r2SCAN+U gives BiFeO3 (bismuth ferrite) (R3m) an energy separation to the next valence band of the same spin of 0.00 eV.
r2SCAN+rVV10 predicts that In3I2Cl (I4/mmm) has an electric field gradient Vzz at I of 0.67 ×10²¹ V/m², an iodine electric field gradient (EFG) asymmetry parameter of 0.00, a magnitude of the I quadrupole coupling constant of 11.2 MHz, a highest I NQR frequency of 3.36 MHz, an electric field gradient Vzz at Cl of 0.066 ×10²¹ V/m² and a chlorine electric field gradient (EFG) asymmetry parameter of 0.00.
LDA predicts that MnCdAl2 (I4/mmm) (cell parameters taken from MnGaAl2) has a computed bandgap of 0.00 eV.
r2SCAN predicts that PdCu4Sb (F-43m) has a spectral reflectance R(λ) at 450 nm of 56 %, a spectral reflectance R(λ) at 550 nm of 66 %, a spectral reflectance R(λ) at 633 nm of 70 % and a spectral reflectance R(λ) at 650 nm of 68 %.
r2SCAN+U gives BaLaFeMoO6 (P2_1/m) a computed smallest direct band-gap energy Eg,dir of 1.13 eV.
r2SCAN+rVV10 gives Cs2TlAgBr4 (Cmcm) an E_hull of 60 meV atom⁻¹, a crystal binding energy relative to isolated atoms of 2.95 eV atom⁻¹, a ρ of 5.05 g/cc and an energy of formation including the spin-orbit interaction of -1.301 eV atom⁻¹.
r2SCAN+U predicts that MgMn5O8 (I-4m2) (evaluated at temperature T = 600 K) has a median phonon mean free path for heat conduction of 33 nm, a median heat-carrier speed of 3.4 km s⁻¹ and a median relaxation time of heat-carrying phonons of 7.0 ps.
r2SCAN+D3(BJ) gives InSb3STeSe4 (Cm) (remark: doubtful) a harmonic mean of the directional hole effective masses of 0.337 m_0.
r2SCAN predicts that SrCeN2 (R-3m) has a shear modulus G of 63.7 GPa, a Young's modulus E of 163 GPa, a Poisson's coefficient ν of 0.28, a ρ of 6.19 g/cc, a hydrostatic bulk modulus of 124 GPa and a universal anisotropy of 0.28.
r2SCAN's bands fitted to HSE06's (with spin-orbit coupling) gives Bi3Mo2AsO12 (P1) a bandgap of the input band structure (HSE06 with SOC) of 3.21 eV.
r2SCAN gives CaPd3Bi (Imma) a formation energy of -0.49 eV atom⁻¹.
r2SCAN with HSE06 band edges gives Fe on Ti's site in Ba4Ti3O10 (Fmm2) (site 8c at 0 0.14 0.49) a 0–0 transition energy for electron capture starting from charge state 0 of 2.32 eV, a dFC (electron capture, initial charge state 0) of 1.20 eV, a mean phonon energy Eph for capture of an electron by the 0 charge state of 70 meV and a S (Huang–Rhys, lower bound) for e⁻ capture at q = 0 of 17.1.
PBEsol predicts that LiCa2NSe (P4/mmm) has an elastic Debye temperature θD of 485.7 K.
LDA gives the (11-20) facet of HgZn3S3Te (P3m1) (d_slab = 6.0 Å) a CBM depth below vacuum of 4.11 eV.
r2SCAN+rVV10 gives amorphous Si54N46 at 2.782 g/cm³ (remark: a learned potential made the glass; this method failed its lab check; its conductivities tend to be low) an Allen–Feldman (AF) thermal conductivity at T = 300 K of 1.15 W/(m K) and a thermal diffusivity at 300 K of 0.585 mm²/s.
r2SCAN+rVV10 predicts that Na2MgThTe4 (P2/m) has a splitting of the top two valence bands of 0.08 eV.